First-principles data

Within r²SCAN+rVV10 shifted to the HSE06 gap, MnTiS4 (#10) is found to have a calculated absorption edge offset above Eg of 0.38 eV, an absorption threshold for vertical transitions at α = 10 μm⁻¹ of 1.10 eV, a direct optical absorption coefficient α at λ = 589 nm of 32 per μm and a photovoltaic efficiency limit of a 0.5 μm film from direct optical transitions of 12.5 %.